According to DFT-r2SCAN, VNiPd$_{14}$ in P4/mmm, No. 123 has a density of states at the Fermi level of 1.10 per eV per atom.
According to DFT-r2SCAN, Sc$_3$As$_2$Te in I4/mmm, No. 139 has a density of states at the Fermi level of 0.32 per eV per atom.
According to r2SCAN+rVV10, AuGaTe$_3$ in P$\bar{1}$, No. 2 has a density of states at the Fermi level of 0.040 per eV per atom.
At the DFT-r2SCAN level, Zr3Au2Al in Fd-3m shows a density of states at the Fermi level of 0.69 per eV per atom.
According to DFT-r2SCAN, PrNiGa2 in Cmmm has a density of states at the Fermi level of 0.59 per eV per atom.
At the DFT-r2SCAN level, La$_4$AuIn$_3$ in P4/mmm, No. 123 shows a density of states at the Fermi level of 0.82 per eV per atom.
At the DFT-r2SCAN level, Hf3NiIr2GaAl2 in Amm2 shows a density of states at the Fermi level of 0.27 per eV per atom.
At the DFT-r2SCAN level, Hf$_3$Ru$_4$Sn in Pmmm, No. 47 shows a density of states at the Fermi level of 0.063 per eV per atom.
At the DFT-r2SCAN level, SrSc$_5$In$_3$ in P6$_3$/mcm, No. 193 shows a density of states at the Fermi level of 0.75 per eV per atom.
According to DFT-r2SCAN, Hf$_3$Ti in Imm2, No. 44 has a density of states at the Fermi level of 0.72 per eV per atom.
At the DFT-r2SCAN level, SmNiP in P63/mmc shows a density of states at the Fermi level of 0.56 per eV per atom.
According to DFT-r2SCAN, CuMnIn4S8 in R3m has a density of states at the Fermi level of 0.22 per eV per atom.
At the DFT-r2SCAN level, Ca2NiPtP2 in Pmc21 shows a density of states at the Fermi level of 0.10 per eV per atom.
At the DFT-r2SCAN level, Y$_3$Pt$_4$Ga$_2$ in C2/m, No. 12 shows a density of states at the Fermi level of 0.49 per eV per atom.
At the DFT-r2SCAN level, V$_2$CoPd$_9$ in P4/mmm, No. 123 shows a density of states at the Fermi level of 0.95 per eV per atom.
According to DFT-r2SCAN, Ba$_8$PdAu$_4$ in R$\bar{3}$m, No. 166 has a density of states at the Fermi level of 0.68 per eV per atom.